{"formula": "Nb2S9", "sg": "P-1", "case": "(1-10) surface, ending in S over S and 2 S, from the bulk band edges", "xc": "hybrid DFT (HSE06)", "surface ionization energy [eV]": 5.48}
{"formula": "orthorhombic YZn3Ga2", "sg": "Immm, no. 71", "xc": "DFT (r2SCAN)", "states at the Fermi level per eV per atom of its element (Y 4d)": 0.48, "states at the Fermi level per eV per atom of its element (Zn 3d)": 0.007, "states at the Fermi level per eV per atom of its element (Ga 4s)": 0.037, "states at the Fermi level per eV per atom of its element (Ga 4p)": 0.20}
{"formula": "trigonal YScTeO6", "sg": "P-31c, no. 163", "case": "at 600 K", "xc": "DFT (r2SCAN)", "lattice thermal conductivity (a) [W/(m K)]": 5.1, "lattice thermal conductivity (b) [W/(m K)]": 5.1, "lattice thermal conductivity (c) [W/(m K)]": 3.9}
{"formula": "monoclinic Rb5GaBr6", "sg": "C2/m, no. 12", "xc": "hybrid DFT (HSE06)", "theoretical least direct gap [eV]": 4.81, "theoretical band gap with spin-orbit coupling [eV]": 4.79}
{"formula": "Cu2Al2Te3S", "sg": "C2", "case": "electrons", "xc": "HSE06 + spin-orbit coupling", "Seebeck coefficient at 300 K (doping 1e+18 per cm³) [μV/K]": -316, "Seebeck coefficient at 300 K (doping 1e+19 per cm³) [μV/K]": -139, "Seebeck coefficient at 300 K (doping 1e+20 per cm³) [μV/K]": -55}
{"formula": "trigonal HfNbPtS6", "sg": "P3m1, no. 156", "xc": "r2SCAN+rVV10", "lowest optical phonon at the zone centre (negative if imaginary) [cm⁻¹]": 23.07}
{"formula": "YTi(PO4)2", "sg": "C2", "xc": "r2SCAN+U shifted to the HSE06 gap", "onset of direct absorption at 1 per μm [eV]": 3.53, "theoretical onset above band gap [eV]": 0.21, "onset of direct absorption at 10 per μm [eV]": 6.08, "direct absorption at 589 nm [per μm]": 0.00, "efficiency of an ideal solar cell 0.5 μm thick by direct absorption [%]": 0.7}
{"formula": "Y3Sc4N7", "sg": "Imm2", "xc": "DD-PBE0", "theoretical widest gap near the Fermi level [eV]": 0.640, "theoretical gap between filled and empty levels [eV]": 0.640}
{"formula": "triclinic SbAs7O12", "sg": "P1, no. 1", "xc": "SevenNet-0+D3(BJ) (machine-learned potential)", "energy of formation [eV/atom]": -1.23}
{"formula": "hexagonal Mn3Sn", "sg": "P63/mmc, no. 194", "xc": "r2SCAN0", "energy of formation [eV/atom]": -0.06}
{"formula": "In2AlF5", "sg": "C2/c", "xc": "r2SCAN+rVV10", "mean Bader basin volume (In) [Å³]": 25.2, "mean Bader basin volume (Al) [Å³]": 3.0, "mean Bader basin volume (F) [Å³]": 13.2}
{"formula": "NiPd2Zn3", "sg": "P-3m1", "xc": "DFT (r2SCAN)", "mean interband ε2 from 800 to 2500 nm": 20}
{"formula": "ScTi4ZnB4N", "sg": "Pmmm", "xc": "DFT (r2SCAN)", "theoretical band gap [eV]": 0.00}
{"formula": "Au/AlAs(110) stack", "xc": "DFT (r2SCAN)", "interface energy [J/m²]": 0.57}
{"formula": "Ca2Mg2As2O", "sg": "I4/mmm", "case": "at 300 K", "xc": "DFT (r2SCAN)", "lattice thermal conductivity (a) [W/(m K)]": 9.2, "lattice thermal conductivity (b) [W/(m K)]": 9.2, "lattice thermal conductivity (c) [W/(m K)]": 4.6}
{"formula": "AgSc2AlO5", "sg": "P3m1", "xc": "rev-vdW-DF2", "volume [Å³/atom]": 12.1}
{"formula": "tetragonal Pb2OF2", "sg": "P42/nmc, no. 137", "case": "hole-type charge carriers", "xc": "HSE06 + spin-orbit coupling", "Seebeck coefficient at 600 K (doping 1e+18 per cm³) [μV/K]": 795, "Seebeck coefficient at 600 K (doping 1e+19 per cm³) [μV/K]": 597, "Seebeck coefficient at 600 K (doping 1e+20 per cm³) [μV/K]": 399, "Seebeck coefficient at 600 K (doping 1e+21 per cm³) [μV/K]": 204}
{"formula": "monoclinic Co2Rh2Pt", "sg": "C2/m, no. 12", "xc": "r2SCAN + spin-orbit coupling", "magnetic anisotropy constant [MJ/m³]": 6.28, "magnetic anisotropy energy [meV per magnetic atom]": 1.3, "magnetic anisotropy field [T]": 15, "magnetic hardness parameter": 2.60, "bound on the energy product [kJ/m³]": 232, "spin magnetisation [T]": 1.08}
{"formula": "monoclinic Ca2AgPuO6", "sg": "C2/m, no. 12", "xc": "r2SCAN shifted to the HSE06 gap", "theoretical onset above band gap [eV]": 0.09, "onset of direct absorption at 10 per μm [eV]": 1.80, "direct absorption at 589 nm [per μm]": 19, "efficiency of an ideal solar cell 0.5 μm thick by direct absorption [%]": 26.5}
{"formula": "monoclinic BiCrSe3", "sg": "P21/m, no. 11", "case": "at 600 K", "xc": "r2SCAN+rVV10", "frequency below which heat is carried (50%) [cm-1]": 29, "frequency below which heat is carried (90%) [cm-1]": 84}
{"formula": "RhPt3", "sg": "Pmmm", "xc": "DFT-PBEsol", "density of states within about 0.2 eV of the Fermi level [states/eV per atom]": 1.826, "mean Fermi velocity [10⁵ m/s]": 3.278, "Drude plasma energy (mean over directions) [eV]": 7.912, "resistivity times mean free path, ρλ (mean over directions) [10⁻¹⁶ Ω m²]": 3.511, "energy relative to the Pm-3m structure [meV/atom]": 3.15}
{"formula": "cubic CoSi(110)/cubic Lu2Sn2O7(110)", "xc": "r2SCAN+rVV10", "shortest distance across [Å]": 1.66, "interface dipole [eV]": 1.63}
{"formula": "monoclinic PuVF6", "sg": "C2/m, no. 12", "xc": "r2SCAN+U", "energy above hull [meV/atom]": 94, "density [g/cm³]": 4.79}
{"formula": "cubic Rb2LaNpO6", "sg": "Fm-3m, no. 225", "case": "237Np Mössbauer spectroscopy", "xc": "DFT (r2SCAN)", "isomer shift against NpAl2 (Np) [mm/s]": -83, "quadrupole coupling (Np) [mm/s]": 0.00}
{"formula": "rhombohedral CaCoTi2O6", "sg": "R3, no. 146", "xc": "r2SCAN+U, with HSE06's ε∞", "static permittivity": 19.0}
{"formula": "HoNi4In6", "sg": "I-42m", "xc": "DFT (r2SCAN)", "density [g/cm³]": 8.68, "energy above competing phases [meV/atom]": -2, "states at Fermi level [per eV per atom]": 0.28}
{"formula": "monoclinic YNiTe2", "sg": "P2/m, no. 10", "xc": "r2SCAN+rVV10", "volume [Å³/atom]": 25.8}
{"formula": "PtAuF6", "sg": "P-1", "xc": "DFT (r2SCAN)", "energy above hull [meV/atom]": 8, "cohesive energy [eV/atom]": 3.10, "density [g/cm³]": 7.55, "formation energy with spin-orbit coupling [eV/atom]": -1.325}
{"formula": "orthorhombic Sc6Zn2Ga", "sg": "Immm, no. 71", "xc": "DFT (r2SCAN)", "states at the Fermi level [per eV per atom]": 0.83}
{"formula": "antifluorite Li2Po", "xc": "hybrid DFT (HSE06)", "theoretical band gap [eV]": 2.69}
{"formula": "tetragonal MnCo5Al4", "sg": "P4/mmm, no. 123", "case": "(001) facet, terminated by Al over Co", "xc": "DFT (r2SCAN)", "work function [eV]": 3.67}
{"formula": "rhombohedral Pr5Co2B6", "sg": "R-3m, no. 166", "xc": "DFT (r2SCAN)", "permittivity at 633 nm (ε1)": 14, "permittivity at 633 nm (ε2)": 27}